Calculated properties

According to DFT-r2SCAN, monoclinic Pd3Bi2Sb2 (C2/m) has a volume-normalized absorption cross section of a small nanosphere in water (400–700 nm) of 16 μm²/μm³ and a volume-normalized absorption cross section of a small nanosphere in water (700–1350 nm) of 3.8 μm²/μm³.
According to r2SCAN and r2SCAN+rVV10, trigonal RhSeF (P3m1) has an electronic contribution to the dielectric constant of 9.36, a vibrational part of the static dielectric constant of 6.00, an optical index n of 3.06, a n_max − n_min of 1.265, a normal-incidence reflectance below the band gap of 0.257 and an electronic polarizability of 8.47 Å³ per formula unit.
At the r2SCAN+rVV10 level, La8GeSb3Te4 (R-3m) shows a real part of the dielectric function at 633 nm of 8.2 and an optical dielectric constant (imaginary part, 633 nm) of 5.5.
At the r2SCAN+U level, hexagonal Ba3FeRu2O9 (P6_3/mmc) shows a bulk modulus K of 131 GPa.
According to DFT-r2SCAN, orthorhombic VNi5Pt2 (Pbam) has an average net Bader charge per V atom of 1.29 e, an average net Bader charge per Ni atom of 0.09 e and an average net Bader charge per Pt atom of -0.86 e.
At the DFT-r2SCAN level, hexagonal Zr5Sb3As (P6_3/mcm) shows a F_vib(50 K) of 27 meV atom⁻¹, a F_vib(100 K) of 23 meV atom⁻¹, a F_vib(200 K) of 3 meV atom⁻¹, a F_vib(298 K) of -29 meV atom⁻¹, a F_vib(600 K) of -170 meV atom⁻¹ and a F_vib(1000 K) of -416 meV atom⁻¹.
At the r2SCAN's bands fitted to HSE06's (with spin-orbit coupling) level, tetragonal Ba2AgInO4 (P4/mmm) shows a HSE06+SOC band gap of the bands used of 2.48 eV.
According to r2SCAN+U, monoclinic CaNi2(O2)(PO4)2 (C2/m) has a ΔHf of -2.02 eV atom⁻¹.
At the DFT-HSE06 level, Zr2CoSi (Pmc21) shows a DOS within ~0.2 eV of EF of 0.631 states/eV per atom.
At the DFT-r2SCAN level, hexagonal PdIr3Ge2 (P-6m2) shows a ΔHf of -0.03 eV atom⁻¹.
According to r2SCAN with HSE06 band edges, the a-Al2O3/crystalline Ti3VC4 interface, interfacial oxygen 4.5 nm⁻² (remark: a learned potential made the glass; doubtful) has a Schottky barrier Φp of 4.368 eV.
At the r2SCAN+rVV10 level, a-Zr0.57Al0.32Nb0.11O1.895 (remark: a learned potential made the glass; this method failed its lab check; its conductivities tend to be low) shows a κAF(100 K) of 0.462 W m-1 K-1, a κAF(150 K) of 0.678 W m-1 K-1, a κAF(200 K) of 0.840 W m-1 K-1, a κAF(250 K) of 0.958 W m-1 K-1, a κAF(400 K) of 1.15 W m-1 K-1 and a κAF(500 K) of 1.21 W m-1 K-1.
At the PBEsol + spin-orbit coupling level, Hf4Al3 (P6/mmm) shows an electrical resistivity along the a axis at 300 K of 34 μΩ cm and a ρ (I ∥ c) at 300 K of 14 μΩ cm.
At the DFT-PBEsol level, hexagonal W3Te4 (P6_3/m) ([1-100] axis strained uniaxially by -1.5%) shows a lowest ω_opt(Γ) (< 0 if imaginary) of 53.03 1/cm.
At the DFT-r2SCAN level, RhCuAl2 (P4/mmm) shows a closest Cu–Al contact distance of 2.57 angstrom and a closest Rh–Al contact distance of 2.57 angstrom.
According to DFT-r2SCAN, tetragonal Zn2GeS4 (I-4) has a ΔHf of -0.71 eV atom⁻¹.
According to DFT-r2SCAN, tetragonal CaMg4In2 (P4_2/mnm) has an EFG Vzz (Ca) of -0.56 ×10²¹ V/m², an EFG asymmetry parameter η at the Ca site of 0.67, a Ca quadrupolar coupling constant CQ (absolute value) of 0.556 MHz, a highest Ca NQR frequency of 0.113 MHz, an EFG Vzz (Mg) of 1.01 ×10²¹ V/m² and an EFG asymmetry parameter η at the Mg site of 0.01.
According to DFT-r2SCAN, B2 HfRu has an electrical resistivity due to phonon scattering at 300 K in the direction of highest conductivity, calculated with r²SCAN of 5.57 μΩ cm, a ratio of the largest to the smallest principal resistivity calculated with r2SCAN of 1.00, a Ziman resistivity ρe-ph at T = 77 K (r²SCAN) of 0.76 μΩ cm, a r2SCAN relative temperature coefficient of the electron-phonon resistivity, d(ln ρ)/dT, at 300 K of 0.368 % per K, a Drude mean free time of electrons at 300 K from the r2SCAN functional of 50.2 fs and a Drude plasma frequency calculated with r2SCAN of 4.18 eV.
According to DFT-HSE06, rhombohedral BaOsF6 (R-3) has a computed minimum direct energy gap of 2.29 eV and a computed Eg^SOC of 1.96 eV.
At the r2SCAN shifted to the HSE06 gap level, monoclinic KBiP4O12 (P2_1/c) shows a static index of refraction (electronic only) of 1.68, an electronic contribution to the dielectric constant of 2.81, an index of refraction at 589 nm of 1.69, a Δn (long-wavelength limit) of 0.014, a birefringence at 589 nm of 0.016 and an Abbe number Vd of 53.
At the DFT-r2SCAN level, hexagonal ScGaO3 (P6_3cm) (remark: signs depend on the cell's orientation) shows a 33 component of the linear electro-optic tensor r of -1.41 pm/V, a 51 component of the linear electro-optic tensor r of 0.61 pm/V and a 13 component of the linear electro-optic tensor r of 0.10 pm/V.
At the r2SCAN+U level, a (11-20) slab of rhombohedral Y3VO6 (R-3) (outermost layer O, subsurface Y and O, from the bulk band edges) shows a surface IP of 3.47 eV.
According to HSE06 + spin-orbit coupling, mobile holes (h⁺) in triclinic BaAgF5 (P-1) has a S (900 K, doping 1e+18 cm⁻³) of 799 μV K⁻¹, a S (900 K, doping 1e+19 cm⁻³) of 601 μV K⁻¹, a S (900 K, doping 1e+20 cm⁻³) of 402 μV K⁻¹ and a S (900 K, doping 1e+21 cm⁻³) of 199 μV K⁻¹.
According to DFT-r2SCAN, a (110) slab of monoclinic Cu2SiS3 has a surface energy per unit area of 0.42 J m⁻².
According to r2SCAN shifted to the HSE06 gap, CeYAsO2 (I4mm) has a no(589 nm) of 1.45 and a refractive index for 589 nm light polarised parallel to the c-axis of 1.84.
According to DFT-r2SCAN, V_Au^{0} in cubic Au2HfAl (Fm-3m) (in the gold-rich limit) has a formation energy without structural relaxation of 1.26 eV.
At the r2SCAN50+SOC level, monoclinic AgHTe (P2_1/m) (remark: doubtful: it relaxed to a cell whose proportions differ from the given one's by over 8%) shows a computed energy band gap of 3.56 eV.
At the DFT-HSE06 level, tetragonal TiNbN2 (P4/mmm) shows a volume per atom of 9.9 Å^3/atom.
At the r2SCAN+rVV10 with HSE06 band edges level, BiBrTe on SnS2 (remark: this method failed a lab check: barrier for holes) shows a band offset VBM(bottom layer) − VBM(top layer) of -1.413 eV.
At the r2SCAN+rVV10 with HSE06 band edges level, the Ni(111)–PdS2 monolayer interface (remark: the sheet didn't stay whole; this method failed a lab check: a barrier's change between two contacts, against spectra) shows a Schottky barrier Φn of 0.726 eV and a Schottky barrier Φp of 1.511 eV.
At the DFT-HSE06 level, a randomly substituted solid solution of (Ba0.125Sr0.875)2SiO4 (Pnma) (remark: The cell didn't keep the structure that is given, since the atoms of one kind of site moved 0.35 Å together, so its values are those of a distorted form) shows a computed Eg^SOC of 6.32 eV.
According to DFT-r2SCAN, tetragonal Ba2MnPt4Ga3 (P-4m2) has a number of 4s electrons per gallium atom in filled states of 1.4, a DOS-weighted average of E − EF over occupied Ga 4s states of -6.53 eV, a number of 4p electrons per gallium atom in filled states of 2.3 and a DOS-weighted average of E − EF over occupied Ga 4p states of -3.28 eV.